DFT results

| Crystal | Symmetry | System | Method | Calculated band gap [eV] |
|---|---|---|---|---|
| trigonal InAlB2P4 | P3m1 | - | HSE12 | 0.67 |
| hexagonal Mg3PdGa3Sn2 | P-62m | - | PBEsol+SOC | 0.00 |
| In8Se | - | film, in (100) orientation,, approx. thickness 11 Å, Ga instead of the outermost In | HISS | 0.00 |
| rhombohedral PbNi(BO3)2 | R-3 | - | hybrid DFT (HSE06) | 3.12 |